Simulation summary

At the BLYP level, ZrNbIr10 (C2/m) shows a volume of the unit cell (Z = 2) of 381.5 Å³.
At the optB88-vdW level, Pt5AlSn (P4/mmm) shows a volume of the unit cell (7 atoms) of 122.3 Å³.
At the r²SCAN+rVV10 level, PbB2Cl8 (C2/c) shows a unit cell volume (Z = 4) of 1067 Å³.
At the DFT (PBEsol) level, MgLaAl2 (P4/mmm) shows a cell volume of 92.10 Å³ and a number of atoms in the cell of 4.
According to r²SCAN+rVV10, Ti4S5Te3 (P3m1) has a conventional cell volume (12 atoms) of 270.5 Å³.
According to DFT (r2SCAN), TiNb2V (F-43m) (remark: doubtful: a missing or small moment may come from starting with too little spin, or none) has a volume of the unit cell (16 atoms) of 265.6 Å³.
According to DFT (PBEsol), KCo2Zn9 (P6/mmm) has a unit cell volume (Z = 1) of 203.6 Å³.
According to PET-OMat-S (machine-learned potential), SnGe2Si5 (Amm2) has a unit cell volume of 366.8 Å³ and a number of formula units Z of 2.